amorphous aluminum calcium silicon oxynitride (Al0.54Ca0.3Si0.16O0.745N0.457) was studied in r2SCAN+rVV10 (remark: a learned potential made the glass), where its harmonic vibrational heat capacity per unit mass at 500 K equals 0.935 J/g·K and its harmonic vibrational heat capacity per unit mass at 600 K equals 0.981 J/g·K.
Within r2SCAN+rVV10, amorphous Hf59Y31Ta10 oxide (remark: a learned potential made the glass) is found to have a harmonic vibrational heat capacity per unit mass at 100 K of 0.131 J/g·K, a harmonic vibrational heat capacity per unit mass at 150 K of 0.194 J/g·K, a harmonic vibrational heat capacity per unit mass at 200 K of 0.243 J/g·K, a harmonic vibrational heat capacity per unit mass at 250 K of 0.280 J/g·K, a harmonic vibrational heat capacity per unit mass at 300 K of 0.306 J/g·K and a harmonic vibrational heat capacity per unit mass at 400 K of 0.339 J/g·K.